Computed values

| compound | symmetry | theory | remark | formation energy from the elements [eV per atom] | observed |
|---|---|---|---|---|---|
| Heusler LiPd2Ge | Fm-3m | optB86b-vdW | - | -0.6 | - |
| Mg3Pd4Cd2 | P-3m1 | r²SCAN | - | -0.5 | - |
| YNi2Al | P4/mmm | optB86b-vdW | doubtful: it includes the strain energy of another functional's geometry | -0.4 | - |
| Rb4CuAuP2 | C2/m | r²SCAN+rVV10 | - | -0.5 | - |
| BaCu2Te2 | P-3m1 | SevenNet-l3i5 (machine-learned potential) | - | -0.7 | - |
| Cu2CdIn2Se5 | Cm | r²SCAN+rVV10 | - | -0.6 | - |
| Y2Cr3Al | R-3m | PET-OMat-S (machine-learned potential) | - | 0.1 | - |
| X2-Lu2SiO5 | - | r²SCAN+rVV10 | - | -3.7 | - |
| KSbSe2 | P-1 | rev-vdW-DF2 | - | -0.7 | - |
| La3AlSn3 | C2/m | r²SCAN | - | -0.8 | - |
| cotunnite-type SnCl2 | Pnma | PBE0 | - | -1.0 | formation enthalpy = -325 kJ/mol, or -1.12 eV/atom (298 K) |
| Zr4VN5 | R-3m | WC | doubtful: it includes the strain energy of another functional's geometry | -2.0 | - |